NaCa2SbBr8 (space group P2/m, no. 10) by HSE06 => theoretical least direct gap 3.16 eV, theoretical band gap with spin-orbit coupling 3.05 eV, theoretical least direct gap with spin-orbit coupling 3.05 eV
CaCoRhAs2 (calcium cobalt rhodium arsenide) (space group I-4m2, no. 119) by r2SCAN => volume 17.4 Å³/atom